Within r2SCAN+rVV10, Ti₂AlN(0001) [P6₃/mmc] on VP(101̄0) [P6₃/mmc] is found to have a W_sep of 3.90 J/m2, a closest atomic contact across the interface of 2.27 Å and a contact potential difference Φ(film) − Φ(substrate) of 0.0205 eV.
trigonal LiMg₄Cd₄ (P3̄m1) was studied in r2SCAN, from the optical spectrum, where its ħω_p (Drude) equals 6.72 eV.
Within DFT-r2SCAN, MgZnSSe (P2/m) is found to have a V/N of 18.3 A^3/atom.
A neutral F vacancy in tetragonal Sr₂Bi₂Ti₂OF₂ (I4/mmm) (F-rich) was studied in DFT-r2SCAN, where its ΔEf without atomic relaxation equals 6.63 eV and its Δμ_tot equals 0.3 μ_B.
tetragonal Na₂MoOBr₅ (I4mm) was studied in DFT-HSE06 (remark: not the ground state), where its highest spin moment of any atom equals 0.491 μ_B.
triclinic MgMn₄Si₈O₂₂ (P1) was studied in r2SCAN+U shifted to the HSE06 gap, where its refractive index in the long-wavelength limit equals 1.76, its ε_inf equals 3.09, its n(589 nm) equals 1.54, its birefringence in the long-wavelength limit equals 0.226, its Δn at 589 nm equals 0.845 and its E_onset (direct absorption, α = 1/μm) equals 1.96 eV.
TiTa3Si2 (Fmm2) was studied in DFT-PBEsol, where its formation energy equals -0.65 eV/atom.
Within r2SCAN+rVV10, Sc(OH)2Cl (P21/m) is found to have a principal component of the electric field gradient at the scandium site of 2.47 ×10²¹ V/m², an EFG asymmetry parameter η at the Sc site of 0.24, a size of the Sc NMR quadrupolar coupling CQ of 13.1 MHz, a position of the highest-frequency peak in the scandium NQR spectrum of 2.80 MHz, a principal component of the electric field gradient at the chlorine site of -6.56 ×10²¹ V/m² and an EFG asymmetry parameter η at the Cl site of 0.69.
orthorhombic Mg₂NiRuGe₂ (Ibam) was studied in DFT-r2SCAN, where its size of the Ni NMR quadrupolar coupling CQ equals 3.79 MHz, its position of the highest-frequency peak in the nickel NQR spectrum equals 2.18 MHz, its principal component of the electric field gradient at the ruthenium site equals -6.80 ×10²¹ V/m², its EFG asymmetry parameter η at the Ru site equals 0.73, its size of the Ru NMR quadrupolar coupling CQ equals 75.6 MHz and its position of the highest-frequency peak in the ruthenium NQR spectrum equals 20.9 MHz.
Within DFT-HSE06, Ti2BrCl3 (Pmn21) is found to have a calculated smallest direct band-gap energy Eg,dir of 2.81 eV.
Within DFT-r2SCAN, the 193Ir Mössbauer parameters of monoclinic RhIrAl₄ (C2/m) is found to have an isomeric shift of iridium referred to Ir metal of -0.08 mm/s.
Within DFT-r2SCAN, monoclinic Ni₂Rh₃Pt₄ (C2/m) is found to have a rigidity modulus of 105 GPa, an E-modulus of 274 GPa, a Poisson ratio of 0.31, a ρ_calc of 16 g/cc, a bulk modulus of 240 GPa and a universal anisotropy of 0.48.
tetragonal Pa₂MgIr₂ (P4/mbm) was studied in DFT-r2SCAN, where its Im ε_inter at ħω = 3 eV equals 17 and its Im ε_inter at ħω = 5 eV equals 12.
orthorhombic Sc₃AlO (Cmcm) was studied in DFT-r2SCAN, where its ħω_max equals 51 meV.
Within PBEsol+DMFT, Mn on the Ni site in tetragonal NiAl₂O₄ (I4₁/amd) (1 in 4) is found to have a max. long-lived d moment (PM state) of 4.800 μ_B and a maximum instantaneous local moment of a d shell of 4.820 μ_B.
The (0001) surface of Ba2Sr3Si7 (P-62m) was studied in DFT-r2SCAN, where its surface energy γ equals 0.62 J/m2.
Within DFT-r2SCAN, orthorhombic BaPtAs₂ (Cmcm) is found to have a Ba 5p electron count per atom (filled states) of 6.0, an occupied Ba 5p band centre relative to EF of -13.38 eV, a Pt 5d electron count per atom (filled states) of 9.0, an occupied Pt 5d band centre relative to EF of -3.63 eV, an As 4s electron count per atom (filled states) of 1.8 and an occupied As 4s band centre relative to EF of -11.02 eV.
Within r2SCAN+rVV10, trigonal LiAg₅Br₆ (P3m1) is found to have a V/N of 27.1 A^3/atom.
monoclinic In₂GaF₆ (C2/m) was studied in DFT-r2SCAN, where its V/N equals 14.4 A^3/atom.
Within Boltzmann equation in PET-MAD, on a structure that the potential relaxed and DFT didn't, triclinic BaNb₄O₁₀ (P1) (temperature: 300) is found to have an average phonon broadening relative to mode frequency at room temperature from the BTE with a machine-learning force field of 3.05 %, a coherence fraction κC/κL at room temperature (MLIP, BTE) of 15.49 %, a τ_4ph⁻¹/τ_tot⁻¹ for heat-carrying phonons at room temperature (machine-learned potential, Boltzmann equation) of 9.4 % and a Λ50 at room temperature (phonon BTE, MLIP) of 9.0 nm.
Within DFT-PBEsol, rock-salt GaTe (+6.75% shear strain between [001] and [110]) is found to have a frequency of the lowest Γ-point optical mode (negative values denote imaginary frequencies) of 80.03 1/cm.
Within r2SCAN+U, monoclinic YBi₃Cr₄O₁₂ (Pm) is found to have a stiffness coefficient c46 of -0.2 GPa.
Within r2SCAN+rVV10, SrZnCl4 (I41/a) (at 300 K) is found to have a lattice thermal conductivity κL in the a direction of 1.6 W m-1 K-1, a κL,b of 1.6 W m-1 K-1 and a c-axis lattice thermal conductivity of 1.3 W m-1 K-1.
The 121Sb Mössbauer parameters of monoclinic Ca₁₁Zn₆Sb₁₂ (C2/m) was studied in r2SCAN+rVV10, where its average Mössbauer isomer shift (IS) referenced to InSb equals 1.11 mm/s.